DFT results

AlGaIn2N4 (space group Amm2), +0.5% uniaxial strain along [100]; HSE06; theoretical band-gap energy: 1.89 eV
AlHf2Zn2 (space group Cmmm); r²SCAN (remark: metallic, and in good metals electrons carry most of the heat); K/G: 1.60; speed of longitudinal sound waves: 4.74 km s⁻¹; speed of sound (transverse waves): 2.77 km s⁻¹; vm: 3.07 km s⁻¹; Debye temperature: 354 K; glass limit of κ_lat: 0.86 W/(m K)
Heusler Ag2LiSn (space group Fm-3m); r²SCAN; wavelength at the reflectance minimum: 640 nm; reflectance at the dip: 19 %
F4InNa (space group P31); r²SCAN; 15 component of the elastic stiffness tensor in Voigt notation: -1.7 GPa
FSb3Sr5(001) surface (space group I4/mcm), terminated by a half layer of SbF, with 2 Sr beneath; r2SCAN+rVV10; E_surf: 0.80 J/m²
Mn3RuN (space group P-4m2), double counting: fixed, bands: r2scan, kelvin: 600; r2SCAN+DMFT at 600 K with a fixed double counting; DMFT magnetic-ion character of the band-edge states (lesser of the two edge values, 0 if there is no gap or a broad band defines it): 0.00 %
C13H10ClN3O3 (space group P-1); r2SCAN+rVV10; chlorine electric field gradient (Vzz): 36.3 ×10²¹ V/m²; asymmetry parameter of the electric field gradient at Cl: 0.07; Cl quadrupolar coupling constant CQ (absolute value): 71.7 MHz; maximum chlorine nuclear quadrupole resonance (NQR) frequency: 35.9 MHz
CN3Nb3Ti (space group P3m1), -3.6% uniaxial strain along [11-20], other dimensions held; PBEsol; near-Fermi-level density of states (DOS, window half-width ≈ 0.2 eV): 0.388 states/eV per atom; total energy per atom referenced to zero strain: 21.18 meV per atom; tension-positive uniaxial stress: -18.32 GPa